Q: What does r2SCAN give for CoPdNi2Si2Ge2 [Pm]?
A: The unit cell volume (Z = 1) is 105.7 Å³.

Task: estimate the PET-OMAD-S (machine-learned potential) result for In2PAs [I-42d].
Answer: unit cell volume 428.4 Å³, number of formula units Z 4 and volume per atom 26.77 Å³

Q: What does PET-OMAD-S (machine-learned potential) give for ordered CuIn0.5Ga0.5SeTe [C2]?
A: The unit-cell volume (16 atoms) is 407.3 Å³.

Task: estimate the r2SCAN result for intermetallic Fe5Ni4 [I4/mmm].
Answer: unit cell volume 203.6 Å³ and number of atoms in the cell 18